V3Pt–BAs(001) interface | r²SCAN with HSE06 band edges (remark: this method failed its lab check) | electron barrier 1.12 eV | hole barrier 0.64 eV
Ti0.67Si0.33O2 glass | r²SCAN (remark: a learned potential made the glass) | static dielectric constant 14.5
tetragonal Bi2ClNdO4 (space group P4/mmm), (001)-oriented surface, terminated by a half layer of Cl over Bi | r²SCAN (remark: 4f levels left out) | calculated gap at face 1.73 eV
hexagonal CsH4LiN2 (space group P6_222) | r²SCAN | volume 12.0 Å³/atom
Pd15Cu4Ag (space group P4/mmm) | r²SCAN | reflectance (450 nm) 64 % | reflectance (550 nm) 66 % | reflectance (633 nm) 68 % | reflectance (650 nm) 69 %
corundum-type Mg4Nb2O9, electrons as charge carriers | r²SCAN + spin-orbit coupling | Seebeck coefficient at 300 K (doping 1e+18 per cm³) -556 μV/K
pyrochlore Eu2Ir2O7 | r²SCAN | states at Fermi level with spin-orbit coupling 1.09 per eV per atom
CaTeF6 (space group Fm-3m) | r²SCAN | formation energy -2.88 eV/atom
triclinic C15H18N2O (space group P-1) | r²SCAN+rVV10 | electron effective mass 3.90 m_e
monoclinic CrCu2F9Tl3 (space group C2/m) | r²SCAN+U | volume 14.6 Å³/atom
orthorhombic Ca5Mg2Sr (space group Immm) | r²SCAN | site moments (Sr) 0.09 μB | site moments (Mg) 0.04 μB
Sr5Ir2Zn5 (space group C2/m) | r²SCAN | elastic constant (C44) 20.3 GPa | elastic constant (C55) 14.3 GPa | elastic constant (C66) 21.6 GPa | elastic constant (C15) 1.0 GPa | elastic constant (C25) 6.1 GPa | elastic constant (C35) 1.1 GPa
triclinic C3H6N8Na2O4 (space group P-1) | r²SCAN+rVV10 | nearest neighbours (O–H) 0.97 Å | nearest neighbours (C–O) 1.23 Å | nearest neighbours (N–N) 1.31 Å | nearest neighbours (C–N) 1.34 Å | nearest neighbours (Na–O) 2.29 Å
orthorhombic Co2Ga2Ni (space group Cmcm) | r²SCAN | plasma frequency 5.28 eV | rms Fermi velocity 5.09 ×10⁵ m/s | resistivity times mean free path 10.4 ×10⁻¹⁶ Ω m² | lowest plasma frequency 4.79 eV | highest plasma frequency 5.67 eV | resistivity times mean free path along best axis 8.63 ×10⁻¹⁶ Ω m²
monoclinic NNi2Sn2Sr2 (space group C2/m) | r²SCAN | states at the Fermi level 0.46 per eV per atom
monoclinic Cl4I2PaTl2 (space group C2/m) | r²SCAN+rVV10 | site moments (Pa) 0.92 μB
orthorhombic Al2Ga3P3Sb2 (space group Imm2), ε_biax = -3% in the (001) plane | mBEEF | calculated smallest direct gap 0.732 eV
CuBO2 (space group I-42d), F on O's site, in the growth that favours it most | r²SCAN with HSE06 band edges | formation energy with Fermi level at valence band top (charge +1) 0.16 eV | formation energy with Fermi level at valence band top (charge 0) 2.52 eV | formation energy with Fermi level at valence band top (charge -1) 4.93 eV
Rb2PbHfSe4 (space group P1) | r²SCAN | formation energy -1.33 eV/atom
ScB9N (space group R-3m) | r²SCAN | quadrupole coupling size (N) 2.31 MHz | highest NQR line (N) 1.74 MHz
orthorhombic V3W2 (space group Fmmm) | HSEsol | calculated band gap 0.00 eV
tetragonal Au2GeHgTe4 (space group I-42m), ε_[100] = +1%, uniaxial | r²SCAN+SOC | density of states within about 0.2 eV of the Fermi level 0.100 states/eV per atom
YAu–CdSe(000-1) interface | r²SCAN with HSE06 band edges (remark: this method failed its lab check) | electron barrier -0.02 eV | hole barrier 1.43 eV
Y2Al2GeSi (space group Amm2) | r²SCAN (remark: metallic, and in good metals electrons carry most of the heat) | bulk over shear modulus 1.39 | longitudinal sound speed 6.20 km/s | transverse sound speed 3.76 km/s | mean sound speed 4.15 km/s | Debye temperature 456 K | minimum lattice thermal conductivity 1.0 W/(m K)
tetragonal Ge2RhV5 (space group P-4m2) | r²SCAN | elastic constant (C11) 347 GPa | elastic constant (C12) 150 GPa | elastic constant (C13) 118 GPa | elastic constant (C33) 426 GPa | elastic constant (C44) 99.7 GPa | elastic constant (C66) 109 GPa
rhombohedral Br8CsPuZn2 (space group R-3) | r²SCAN+U | electrons per atom (filled shells, Cs 5p) 6.0 | band centre from the valence band top (filled shells, Cs 5p) -6.81 eV | electrons per atom (filled shells, Zn 3d) 10 | band centre from the valence band top (filled shells, Zn 3d) -5.79 eV | electrons per atom (filled shells, Pu 6d) 1.8 | electrons per atom (filled shells, Pu 5f) 5.2
monoclinic Br2EuH6N2 (space group C2/m) | r²SCAN+rVV10 | mean Bader charge (Eu) 1.57 e | mean Bader charge (N) -1.21 e | mean Bader charge (H) 0.40 e | mean Bader charge (Br) -0.77 e
NbPdNO (space group P4/nmm) | r²SCAN | calculated band gap 0.00 eV
monoclinic Cd2MgTe3 (space group Cc) | r²SCAN+rVV10 shifted to the HSE06 gap | calculated onset above band gap 0.03 eV | onset of direct absorption at 10 per μm 3.20 eV | direct absorption at 589 nm 0.00 per μm | efficiency of an ideal solar cell 0.5 μm thick by direct absorption 18.3 %
tetragonal Ga2Pt3Zn (space group P4/mmm) | GGA-PBEsol | lowest optical phonon at the zone centre (negative if imaginary) 42.39 cm⁻¹
tetragonal GePt2SnSr (space group P4/nmm) | r²SCAN | unscreened plasma energy of free electrons 4.80 eV | least unscreened plasma energy over polarisations 3.30 eV | lowest plasmon 13.42 eV | plasmonic quality −ε1/ε2 at 633 nm 0.55 | sunlight absorbed by an opaque piece 37 % | daylight through a 10 nm film 33 %
trigonal GeInS3 (space group P-31m), hole carriers | r²SCAN + spin-orbit coupling | Seebeck coefficient at 600 K (doping 1e+18 per cm³) 708 μV/K | Seebeck coefficient at 600 K (doping 1e+19 per cm³) 509 μV/K | Seebeck coefficient at 600 K (doping 1e+20 per cm³) 311 μV/K | Seebeck coefficient at 600 K (doping 1e+21 per cm³) 118 μV/K